We ran HSE on RbTl3InF7 in P1 and found that its volume of the unit cell is 252.7 Å³ and its number of formula units Z is 1. We ran r²SCAN+rVV10 on PtO2(NO2)(NO3) in P42 and found that its unit cell volume (40 atoms) is 525.2 Å³ and its volume per atom is 13.13 Å³. We ran r²SCAN on TiTaH4 in P3m1 and found that its conventional cell volume is 45.30 Å³ and its number of formula units Z is 1. We ran HSE on MnHfF6 in R-3 and found that its conventional cell volume (hexagonal axes) is 419.7 Å³, its number of atoms in the cell is 24 and its volume per atom is 17.49 Å³. When cubic Ca2Sn in Fm-3m is calculated with r²SCAN, the unit cell volume is 430.9 Å³, the number of formula units Z is 4 and the volume per atom is 35.91 Å³. We ran r²SCAN on AgPd3Se6 in P21/m and found that its cell volume V (20 atoms) is 446.6 Å³. When Pt2PbSi2 in P63/mmc is calculated with DFT-LDA, the volume of the conventional unit cell (Z = 2) is 179.8 Å³. We ran r²SCAN on Li2W2O7 in P-1 and found that its unit cell volume (Z = 2) is 271.9 Å³ and its volume per atom is 12.36 Å³. When BaCaBiAsO6 in R3 is calculated with GGA-PBEsol, the unit cell volume (hexagonal axes) is 411.7 Å³, the number of atoms in the cell is 30 and the volume per atom is 13.72 Å³. When BaSr2 in Immm is calculated with r²SCAN, the cell volume V (6 atoms) is 361.8 Å³. We ran r²SCAN on Rh2Ir3Cu in C2/c and found that its volume of the conventional unit cell (Z = 4) is 329.5 Å³. When SiC in Imm2 is calculated with GFN1-xTB (tight binding), the unit cell volume is 97.06 Å³ and the number of atoms in the cell is 8. When PtCu3 in Pm-3m is calculated with CHGNet 0.3.0 (machine-learned potential), the unit cell volume (Z = 1) is 51.89 Å³ and the volume per atom is 12.97 Å³. When TaNb2MoP4 in Pmm2 is calculated with AM05, the volume of the conventional unit cell is 121.2 Å³ and the number of atoms in the cell is 8. When IrPdGeSi in Pmn21 is calculated with PET-OMat-S (machine-learned potential), the volume of the unit cell is 124.2 Å³ and the number of formula units Z is 2. We ran MACE-MPA-0+D3(BJ) (machine-learned potential) on SbInO3 in Pna21 and found that its unit cell volume is 278.7 Å³, its number of formula units Z is 4 and its volume per atom is 13.94 Å³. When Mn2WAl in Fm-3m is calculated with r²SCAN+rVV10, the unit cell volume (Z = 4) is 226.2 Å³. We ran vdW-DF-C09 on Au3Si in Pm-3m and found that its unit cell volume is 67.41 Å³ and its number of formula units Z is 1. We ran r²SCAN on Cu2Au3Zn2 in C2/m and found that its cell volume (14 atoms) is 214.9 Å³. We ran r²SCAN on SrHg2Tl in Fm-3m and found that its volume of the unit cell is 444.2 Å³, its number of atoms in the cell is 16 and its volume per atom is 27.76 Å³. When KNaSbNbO6 in Pmmm is calculated with GGA-PBE, the conventional cell volume is 127.2 Å³ and the number of formula units Z is 1. We ran r²SCAN on SiO2 in C2/m and found that its cell volume V is 1359 Å³ and its number of formula units Z is 24. We ran r²SCAN on NbW3 in P4/mmm and found that its unit-cell volume is 65.23 Å³, its number of formula units Z is 1 and its volume per atom is 16.31 Å³. We ran r²SCAN on AgCuI2 in P-4m2 and found that its unit cell volume is 124.8 Å³, its number of atoms in the cell is 4 and its volume per atom is 31.19 Å³.